crystal, symmetry, case, method, result, observed
ZnSe, R3m, -, r2SCAN, static εr 9, "ZnSe (cubic, F-43m): static permittivity 9.1 (300 K)"
Cs2WO4 (cesium tungstate), Pnma, -, r2SCAN, E_hull 0.0 meV/atom; atomization energy per atom 5.33 eV atom⁻¹; mass per unit volume 5.19 g/cm³; ΔEf with SOC -2.370 eV atom⁻¹, -
LiAuAs2, C2/m, on the lattice of LiAuP2, TASK, "calculated direct gap Eg,dir 1.081 eV", -
ordered SrAu2Ge0.5Si1.5, P-4m2, -, r2SCAN, ħω_p 5.03 eV; rms Fermi velocity ⟨v_F²⟩^(1/2) 7.44 ×10⁵ m/s; product of electrical resistivity ρ and carrier mean free path λ 15.2 ×10⁻¹⁶ Ω m²; lowest free-carrier plasma energy 4.09 eV; largest principal plasma frequency 5.43 eV; resistivity–mean free path product along the best axis 12.9 ×10⁻¹⁶ Ω m², -
RaCu2ThS4, P21, -, r2SCAN, minimum swap energy ΔE_swap over pairs of unlike atoms 0.26 eV, -
NbW4Mo5, P4/mmm, -, r2SCAN, resistivity–mean free path product along the worst axis 10.1 ×10⁻¹⁶ Ω m², -
Ag2CdSiSeS3, Cm, -, r2SCAN, atomic volume 23 Å^3/atom, -
VPd6Ag, P4/mmm, -, r2SCAN, 3d-projected local density of states at the Fermi level per eV per vanadium atom 1.31; 4d-projected local density of states at the Fermi level per eV per palladium atom 0.90; 4d-projected local density of states at the Fermi level per eV per silver atom 0.13, -